Computed values

## orthorhombic intermetallic LaYIn₃ in Cmcm, No. 63
DFT-r2SCAN results
volume dependence of the magnetic moment, ∂ln m/∂ln V: -1.24
bulk modulus under hydrostatic loading: 51.6 GPa

## cubic thulium rhodium boride TmRh₃B in Pm3̄m, No. 221
DFT-r2SCAN results
remark: 4f moments left out
volume dependence of the magnetic moment, ∂ln m/∂ln V: 7.06
bulk modulus under hydrostatic loading: 203 GPa

## rhombohedral intermetallic Ti₇Ni₆ in R3̄m, No. 166
DFT-r2SCAN results
volume dependence of the magnetic moment, ∂ln m/∂ln V: 3.37
bulk modulus under hydrostatic loading: 164 GPa

## hexagonal intermetallic YFeCo in P6̄m2, No. 187
DFT-r2SCAN results
volume dependence of the magnetic moment, ∂ln m/∂ln V: 1.06
bulk modulus under hydrostatic loading: 103 GPa

## tetragonal ordered W₀.₅Mo₀.₅Cr in P4/mmm, No. 123
DFT-r2SCAN results
volume dependence of the magnetic moment, ∂ln m/∂ln V: 15.5
bulk modulus under hydrostatic loading: 263 GPa

## orthorhombic intermetallic V₆Cr₅Ir in Immm, No. 71
DFT-r2SCAN results
volume dependence of the magnetic moment, ∂ln m/∂ln V: 4.54

## tetragonal intermetallic Hf₂RhAg₃ in P4mm, No. 99
DFT-r2SCAN results
volume dependence of the magnetic moment, ∂ln m/∂ln V: 0.52
bulk modulus under hydrostatic loading: 144 GPa

## hexagonal manganese ruthenium zinc phosphide Mn₃Ru₃ZnP₄ in P6̄m2, No. 187
DFT-r2SCAN results
volume dependence of the magnetic moment, ∂ln m/∂ln V: 1.08
bulk modulus under hydrostatic loading: 164 GPa